| formula | symmetry | case | functional | remark | result |
|---|---|---|---|---|---|
| monoclinic FeSeS | P2_1/c, No. 14 | T = 600 K | r2SCAN | - | lattice thermal conductivity 12 W/(m K); isotopically pure lattice thermal conductivity 12 W/(m K); lattice thermal conductivity in 100 nm grains 8.3 W/(m K); lattice thermal diffusivity 4.3 mm²/s; isochoric heat capacity 2.67 MJ/(m³ K); heat capacity weighted anharmonic linewidth percent of frequency 0.55 |
| triclinic BaBiO(AsO4) | P-1, No. 2 | T = 300 K | r2SCAN | - | lattice thermal conductivity (a) 2.3 W/(m K); lattice thermal conductivity (b) 2.8 W/(m K); lattice thermal conductivity (c) 1.9 W/(m K) |
| orthorhombic Na2LiGaAs2 | Cmce, No. 64 | T = 300 K | r2SCAN | - | lattice thermal conductivity (a) 2.9 W/(m K); lattice thermal conductivity (b) 1.5 W/(m K); lattice thermal conductivity (c) 2.9 W/(m K) |
| CoFeS2 | Aem2 | at 300 K | r²SCAN+rVV10 | - | lattice thermal conductivity 8.8 W/(m K); isotopically pure lattice thermal conductivity 8.8 W/(m K); lattice thermal conductivity in 100 nm grains 5.4 W/(m K); lattice thermal diffusivity 4.2 mm²/s; isochoric heat capacity 2.09 MJ/(m³ K); heat capacity weighted anharmonic linewidth percent of frequency 1.7 |
| LaZnAl11O19 | P63mc | at 600 K | r2SCAN | - | lattice thermal conductivity 4.0 W/(m K); isotopically pure lattice thermal conductivity 4.0 W/(m K); lattice thermal conductivity in 100 nm grains 3.5 W/(m K); lattice thermal diffusivity 1.0 mm²/s; isochoric heat capacity 3.94 MJ/(m³ K); heat capacity weighted anharmonic linewidth percent of frequency 2.4 |
| tri-α-PbO2-type ZnTa2O6 | - | T = 600 K | r2SCAN | - | lattice thermal conductivity (a) 2.0 W/(m K); lattice thermal conductivity (b) 1.6 W/(m K); lattice thermal conductivity (c) 2.4 W/(m K) |
| CaSnWO6 | P-31c | at 600 K | r2SCAN | - | lattice thermal conductivity (a) 3.1 W/(m K); lattice thermal conductivity (b) 3.1 W/(m K); lattice thermal conductivity (c) 1.6 W/(m K) |
| monoclinic Ni2Ge3O8 | C2/m, No. 12 | T = 600 K | r²SCAN+U | - | lattice thermal conductivity (a) 6.2 W/(m K); lattice thermal conductivity (b) 8.8 W/(m K); lattice thermal conductivity (c) 10 W/(m K) |
| orthorhombic TbFeO3 | Pnma, No. 62 | T = 300 K | r²SCAN+U | - | lattice thermal conductivity 5.7 W/(m K); isotopically pure lattice thermal conductivity 5.8 W/(m K); lattice thermal conductivity in 100 nm grains 3.7 W/(m K); lattice thermal diffusivity 2.0 mm²/s; isochoric heat capacity 2.91 MJ/(m³ K); heat capacity weighted anharmonic linewidth percent of frequency 2.4 |
| monoclinic Tl2MnHf2Se6 | C2/m, No. 12 | T = 300 K | r²SCAN+rVV10 | - | lattice thermal conductivity (a) 0.93 W/(m K); lattice thermal conductivity (b) 0.75 W/(m K); lattice thermal conductivity (c) 0.64 W/(m K) |
| Ba2GeTe2Se2 | P21/m | at 300 K | r²SCAN+rVV10 | - | lattice thermal conductivity (a) 0.84 W/(m K); lattice thermal conductivity (b) 0.96 W/(m K); lattice thermal conductivity (c) 0.93 W/(m K) |
| tetragonal YZnSbO | P4/nmm, No. 129 | T = 300 K | r2SCAN | - | lattice thermal conductivity (a) 3.3 W/(m K); lattice thermal conductivity (b) 3.3 W/(m K); lattice thermal conductivity (c) 1.6 W/(m K) |
| monoclinic AgScP2O7 | C2, No. 5 | T = 600 K | r2SCAN | - | lattice thermal conductivity (a) 1.7 W/(m K); lattice thermal conductivity (b) 1.2 W/(m K); lattice thermal conductivity (c) 1.8 W/(m K) |
| Sr6MnN5 | P63/mcm | at 600 K | r2SCAN | - | lattice thermal conductivity (a) 1.4 W/(m K); lattice thermal conductivity (b) 1.4 W/(m K); lattice thermal conductivity (c) 1.6 W/(m K) |
| spinel CoFe2O4 | Fd-3m | at 600 K | r²SCAN+U | - | lattice thermal conductivity 9.8 W/(m K); isotopically pure lattice thermal conductivity 9.8 W/(m K); lattice thermal conductivity in 100 nm grains 5.7 W/(m K); lattice thermal diffusivity 2.7 mm²/s; isochoric heat capacity 3.58 MJ/(m³ K); heat capacity weighted anharmonic linewidth percent of frequency 3.9 |
| orthorhombic CaPdP2O7 | Imma, No. 74 | T = 600 K | r2SCAN | - | lattice thermal conductivity 2.0 W/(m K); isotopically pure lattice thermal conductivity 2.0 W/(m K); lattice thermal conductivity in 100 nm grains 1.8 W/(m K); lattice thermal diffusivity 0.72 mm²/s; isochoric heat capacity 2.85 MJ/(m³ K); heat capacity weighted anharmonic linewidth percent of frequency 3.5 |
| monoclinic GaAl2N3 | Cc, No. 9 | T = 300 K | r2SCAN | - | lattice thermal conductivity (a) 100 W/(m K); lattice thermal conductivity (b) 84 W/(m K); lattice thermal conductivity (c) 100 W/(m K) |
| monoclinic Ba3Al2P4 | C2/c, No. 15 | T = 600 K | r²SCAN+rVV10 | - | lattice thermal conductivity (a) 1.1 W/(m K); lattice thermal conductivity (b) 1.1 W/(m K); lattice thermal conductivity (c) 1.0 W/(m K) |
| trigonal Cu2ScGaO4 | P-3m1, No. 164 | T = 300 K | r2SCAN | - | lattice thermal conductivity 17 W/(m K); isotopically pure lattice thermal conductivity 17 W/(m K); lattice thermal conductivity in 100 nm grains 9.9 W/(m K); lattice thermal diffusivity 6.2 mm²/s; isochoric heat capacity 2.74 MJ/(m³ K); heat capacity weighted anharmonic linewidth percent of frequency 2.1 |
| delafossite CoPdO2 | R-3m | at 600 K | r²SCAN+U | metallic, and in good metals electrons carry most of the heat; by r2SCAN, their part is 140 W/(m K) at 300 K; the lattice part leaves out scattering by electrons, so may be too high | lattice thermal conductivity 50 W/(m K); isotopically pure lattice thermal conductivity 52 W/(m K); lattice thermal conductivity in 100 nm grains 28 W/(m K); lattice thermal diffusivity 14 mm²/s; isochoric heat capacity 3.64 MJ/(m³ K); heat capacity weighted anharmonic linewidth percent of frequency 0.58 |
| orthorhombic VCoAs | Pnma, No. 62 | T = 600 K | r2SCAN | - | lattice thermal conductivity 7.3 W/(m K); isotopically pure lattice thermal conductivity 7.3 W/(m K); lattice thermal conductivity in 100 nm grains 5.6 W/(m K); lattice thermal diffusivity 2.3 mm²/s; isochoric heat capacity 3.14 MJ/(m³ K); heat capacity weighted anharmonic linewidth percent of frequency 1.0 |
| rhombohedral GdCuO2 | R-3m, No. 166 | T = 600 K | r2SCAN | - | lattice thermal conductivity (a) 7.1 W/(m K); lattice thermal conductivity (b) 7.1 W/(m K); lattice thermal conductivity (c) 7.9 W/(m K) |
| monoclinic Ca3Hf2ZrN6 | C2/m, No. 12 | T = 600 K | r2SCAN | - | lattice thermal conductivity (a) 5.3 W/(m K); lattice thermal conductivity (b) 5.0 W/(m K); lattice thermal conductivity (c) 3.6 W/(m K) |
| orthorhombic TaOF3 | Cmcm, No. 63 | T = 600 K | r²SCAN+rVV10 | - | lattice thermal conductivity 3.1 W/(m K); isotopically pure lattice thermal conductivity 3.1 W/(m K); lattice thermal conductivity in 100 nm grains 3.0 W/(m K); lattice thermal diffusivity 1.0 mm²/s; isochoric heat capacity 3.02 MJ/(m³ K); heat capacity weighted anharmonic linewidth percent of frequency 7.6 |
| monoclinic Zr2O(AsO4)2 | C2/m, No. 12 | T = 300 K | r2SCAN | - | lattice thermal conductivity 3.4 W/(m K); isotopically pure lattice thermal conductivity 3.4 W/(m K); lattice thermal conductivity in 100 nm grains 2.8 W/(m K); lattice thermal diffusivity 1.6 mm²/s; isochoric heat capacity 2.10 MJ/(m³ K); heat capacity weighted anharmonic linewidth percent of frequency 2.7 |
| rhombohedral Ga7S10 | R32, No. 155 | T = 300 K | r2SCAN | - | lattice thermal conductivity 5.0 W/(m K); isotopically pure lattice thermal conductivity 5.1 W/(m K); lattice thermal conductivity in 100 nm grains 2.1 W/(m K); lattice thermal diffusivity 3.1 mm²/s; isochoric heat capacity 1.63 MJ/(m³ K); heat capacity weighted anharmonic linewidth percent of frequency 0.90 |
| rhombohedral BiMg2InO6 | R3, No. 146 | T = 600 K | r2SCAN | - | lattice thermal conductivity 4.8 W/(m K); isotopically pure lattice thermal conductivity 4.8 W/(m K); lattice thermal conductivity in 100 nm grains 3.3 W/(m K); lattice thermal diffusivity 1.5 mm²/s; isochoric heat capacity 3.28 MJ/(m³ K); heat capacity weighted anharmonic linewidth percent of frequency 3.0 |
| rhombohedral Ca2NAt | R-3m, No. 166 | T = 300 K | r2SCAN | - | lattice thermal conductivity (a) 3.9 W/(m K); lattice thermal conductivity (b) 3.9 W/(m K); lattice thermal conductivity (c) 2.4 W/(m K) |
| cubic BaSnO3 | Pm-3m | at 600 K | r2SCAN | - | lattice thermal conductivity 4.0 W/(m K); isotopically pure lattice thermal conductivity 4.0 W/(m K); lattice thermal conductivity in 100 nm grains 3.3 W/(m K); lattice thermal diffusivity 1.4 mm²/s; isochoric heat capacity 2.78 MJ/(m³ K); heat capacity weighted anharmonic linewidth percent of frequency 5.6 |
| ZnNiCoF6 | P-31c | at 300 K | r²SCAN+U | - | lattice thermal conductivity 7.4 W/(m K); isotopically pure lattice thermal conductivity 7.5 W/(m K); lattice thermal conductivity in 100 nm grains 5.3 W/(m K); lattice thermal diffusivity 2.3 mm²/s; isochoric heat capacity 3.16 MJ/(m³ K); heat capacity weighted anharmonic linewidth percent of frequency 2.3 |
| tetragonal WMo2O6 | P4_2/mnm, No. 136 | T = 300 K | r²SCAN+U | - | lattice thermal conductivity 26 W/(m K); isotopically pure lattice thermal conductivity 27 W/(m K); lattice thermal conductivity in 100 nm grains 13 W/(m K); lattice thermal diffusivity 9.9 mm²/s; isochoric heat capacity 2.62 MJ/(m³ K); heat capacity weighted anharmonic linewidth percent of frequency 0.84 |
| tetragonal Zn3BeS4 | I-42m, No. 121 | T = 600 K | r2SCAN | - | lattice thermal conductivity 8.2 W/(m K); isotopically pure lattice thermal conductivity 8.4 W/(m K); lattice thermal conductivity in 100 nm grains 3.9 W/(m K); lattice thermal diffusivity 3.7 mm²/s; isochoric heat capacity 2.19 MJ/(m³ K); heat capacity weighted anharmonic linewidth percent of frequency 2.0 |